KLaGeS4 in P21, electrons; r2SCAN + spin-orbit coupling; S (300 K, doping 1e+18 cm⁻³) -574 μV K⁻¹; S (300 K, doping 1e+19 cm⁻³) -377 μV K⁻¹; S (300 K, doping 1e+20 cm⁻³) -190 μV K⁻¹; S (300 K, doping 1e+21 cm⁻³) -54 μV K⁻¹
Pt2SeS3 in C2/m; r2SCAN+rVV10; elastic modulus c46 -23.7 GPa
Co2 Na5 S5 in No. 107; r²SCAN; elastic modulus c11 59.3 GPa; elastic modulus c12 17.2 GPa; elastic modulus c13 19.5 GPa; elastic modulus c33 54.9 GPa; elastic modulus c44 12.6 GPa; elastic modulus c66 11.4 GPa
As1 Pd5 Zn1 in No. 123; r²SCAN; mean atoms-in-molecules (AIM) charge on Pd -0.16 e; mean atoms-in-molecules (AIM) charge on Zn 0.58 e; mean atoms-in-molecules (AIM) charge on As 0.21 e
Pd3 Ti1 in No. 194; GGA-PBEsol; resistivity scaling figure of merit ρ0 × λ 28.5 10⁻¹⁶ Ω m²; minimum ρλ over the transport axes 17.9 10⁻¹⁶ Ω m²; ρ0λ along the worst transport axis 40.5 10⁻¹⁶ Ω m²; transport spin polarization (negative if minority spins dominate) 0.00 %
Ge1 Rb4 Se6 Si1 in No. 8; r2SCAN+rVV10; volume per atom 33.1 Å³ per atom
Mo2N(100)/MgTe(10-10); r2SCAN+rVV10 with HSE06 band edges (remark: this method failed a lab check: a barrier's change between two metals on one substrate); electron barrier height 1.17 eV; hole barrier height 1.94 eV
LaBiO4 in C2/c; r2SCAN+rVV10; enthalpy of formation -2.20 eV per atom
O1 Sb2 Sr3 in No. 63; r2SCAN+rVV10; volume per atom 29.3 Å³ per atom
Cr3Hf2Ta3C8 in P2/m; GGA-PBEsol; density of states N(E) averaged over approximately EF ± 0.4 eV 0.490 states/eV per atom; spin polarisation near the Fermi level 31.49 %; GH 191.7 GPa; Hill-averaged Young's modulus 468.9 GPa; largest on-site spin moment 1.644 Bohr magnetons; Poisson's ratio (Voigt–Reuss–Hill average) 0.223
Cu24 Ge7 Pb1 in No. 44, Pb at infinite dilution; r²SCAN; impurity solution enthalpy 1.21 eV; dopant solution energy at the solubility limit 1.21 eV; ΔV per solute atom 10.9 Å^3; binding energy E_bind between a dopant atom and a vacancy 0.28 eV
Nb2 S1 Se3 in No. 187; r2SCAN+rVV10; DOS at EF 0.33 per eV per atom
MoSnO2 in P3m1; r2SCAN+rVV10; enthalpy of formation -1.28 eV per atom
Cd3 Mg2 Ni3 in No. 123; GGA-PBEsol; G-modulus 34 GPa; E-modulus 91 GPa
C10H9N3O2 in No. 4; r2SCAN+rVV10; n-type DOS effective mass 4.6 mₑ; effective conduction band density of states (300 K) 2.5e+20 per cm³; CB1–CB2 separation 0.00 eV; hole effective mass mp* 4.6 mₑ; mdh* 12 mₑ; effective valence band density of states (300 K) 1e+21 per cm³
Ag1 Se2 Zr1 in No. 164; GGA-PBEsol; density of states N(E) averaged over approximately EF ± 0.2 eV 0.450 states/eV per atom; average band velocity magnitude at EF 4.837 10⁵ m/s; GH 26.83 GPa; Hill-averaged Young's modulus 73.03 GPa; elastic modulus C11 123.9 GPa; elastic modulus C12 64.32 GPa